* V$_{3}$Mo$_{2}$ (R-3m, No. 166): DFT-PBEsol density of states within about 0.4 eV of the Fermi level 0.948 states/eV per atom
* YBO$_{2}$Se (Cmc2$_{1}$, No. 36), point defect $\mathrm{Mg_{Y}}$: r²SCAN with HSE06 band edges (remark: further charges may be stable) zero phonon line (electron capture at charge 0) 2.37 eV, relaxation energy (electron capture at charge 0) 0.68 eV, mean phonon energy (electron capture at charge 0) 32 meV, lower bound on the Huang Rhys factor (electron capture at charge 0) 20.9, classical barrier to nonradiative capture (electron capture at charge 0) 1.06 eV, emission peak if radiative (electron capture at charge 0) 1.69 eV
* orthorhombic CaTi$_{2}$O$_{4}$(001)/cubic PbSe(100) junction: r²SCAN+rVV10 shortest distance across 2.96 Å
* antifluorite Na$_{2}$Te(110)/tetragonal CaO$_{2}$(001): r²SCAN+rVV10 with HSE06 band edges valence offset (film less substrate) 1.65 eV, conduction offset (film less substrate) -0.739 eV
* ZrMo2O8 (C2/m), electrons: HSE06 + spin-orbit coupling highest power factor over relaxation time (with a coefficient of at least 100 microvolt per K, 300 K) 7.1 ×10¹⁰ W/(m K² s)
* Sr$_{2}$Li$_{2}$AsPO$_{8}$ (Amm2, No. 38): HSE06+BSE binding energy of the lowest direct exciton 1.499 eV, energy of the lowest bright exciton 4.542 eV, refractive index at 589 nm with excitons 1.733
* Fe$_{2}$RhGe (F-43m, No. 216): DFT-r2SCAN formation energy -0.22 eV per atom
* BaCaAu2In2 (P-3m1): DFT-r2SCAN bulk modulus 48 GPa
* KTlGeCl$_{6}$ (F-43m, No. 216): DFT-PBEsol shear modulus (Hill average) 9.39 GPa, Young's modulus (Hill average) 24.04 GPa, elastic constant C11 26.67 GPa, elastic constant C12 13.96 GPa, elastic constant C44 12.21 GPa
* Ba2GeTe2S2 (P21/m), electrons: HSE06 + spin-orbit coupling highest power factor over relaxation time (300 K) 5.9 ×10¹⁰ W/(m K² s), highest power factor over relaxation time (600 K) 18 ×10¹⁰ W/(m K² s), highest power factor over relaxation time (900 K) 31 ×10¹⁰ W/(m K² s)
* cubic HfO$_{2}$(110)/cubic BaO(100): r²SCAN+rVV10 with HSE06 band edges valence offset (film less substrate) -0.745 eV, conduction offset (film less substrate) 1.46 eV
* BaMgO$_{2}$ (P4/nmm, No. 129), point defect $\mathrm{V_{Mg}}$, at the chemical potential limit most favorable to the defect: r²SCAN with HSE06 band edges formation energy with Fermi level at valence band top (charge +1) 2.72 eV, formation energy with Fermi level at valence band top (charge -1) 3.67 eV, formation energy with Fermi level at valence band top (charge -2) 5.26 eV